crystal & space group & method & incompressibility [GPa] \\
\hline
zinc hexafluorostannate & P$\bar{3}$1c & r2SCAN & 39 \\